{"compound": "B3SbN2As2", "space_group": "P3m1", "method": "GGA-PBEsol", "cell volume V (Z = 1) [Å³]": 101.4}
{"compound": "monoclinic Zn2CrO4", "space_group": "C2/c, No. 15", "method": "GGA-PBEsol", "conventional cell volume [Å³]": 392.7, "number of atoms in the cell": 28}
{"compound": "B2 TiCo", "space_group": "Pm-3m, No. 221", "method": "r²SCAN", "unit cell volume [Å³]": 26.68, "number of atoms in the cell": 2}
{"compound": "rock-salt AgCl", "space_group": "Fm-3m", "method": "GGA-PBE", "unit cell volume [Å³]": 177.2, "number of formula units Z": 4}
{"compound": "WC-type zirconium monotelluride", "method": "r²SCAN", "cell volume V [Å³]": 48.53, "number of atoms in the cell": 2}
{"compound": "1T-HfTe2", "space_group": "P-3m1", "method": "r2SCAN+rVV10", "unit cell volume (3 atoms) [Å³]": 92.78}
{"compound": "monoclinic Pd2V2GeSi3", "space_group": "Pm, No. 6", "method": "PET-OMat-S (machine-learned potential)", "unit cell volume [Å³]": 119.4, "number of formula units Z": 1}
{"compound": "tetragonal Ta4CoP", "space_group": "I422, No. 97", "method": "r2SCAN+SOC", "conventional cell volume (12 atoms) [Å³]": 184.0}